PBE predicts that PtPdSi2 (P21/m) has a unit cell volume (8 atoms) of 121.8 Å³.
r2SCAN gives FeIr4In3 (P4/mmm, no. 123) a unit cell volume (8 atoms) of 127.9 Å³ and a volume per atom of 15.98 Å³.
MACE-MPA-0 (machine-learned potential) predicts that Ga6AlP4As3 (R3m) has a unit cell volume (hexagonal axes) of 923.1 Å³ and a number of formula units Z of 3.
r2SCAN gives TiCrSi (P-62m, no. 189) a unit cell volume (9 atoms) of 124.6 Å³ and a volume per atom of 13.85 Å³.
r2SCAN predicts that Tl2Sr2(CO3)3 (I2_13, no. 199) has a unit cell volume of 944.6 Å³ and a number of atoms in the cell of 64.
PET-OMat-S (machine-learned potential) gives TaRu2Al (P4/mmm, no. 123) a unit cell volume of 59.35 Å³ and a number of formula units Z of 1.
SCAN+rVV10 predicts that Ba2AuAs (R-3m) has a unit cell volume (hexagonal axes) of 442.1 Å³ and a number of formula units Z of 3.
r2SCAN gives CrFe5Pd4 (Cmmm, no. 65) (remark: doubtful) a unit cell volume of 269.3 Å³ and a number of atoms in the cell of 20.
r²SCANh gives Ca2P3I (C2/c, no. 15) a unit cell volume (24 atoms) of 708.0 Å³.
HSE06+D3 gives C15 CsBi2 a unit cell volume of 857.5 Å³ and a number of formula units Z of 8.
r2SCAN gives Ag5F4Br (I4/m, no. 87) a unit cell volume (20 atoms) of 327.3 Å³.
r2SCAN gives OsTe2 (Pnnm) a unit cell volume of 139.4 Å³ and a number of formula units Z of 2.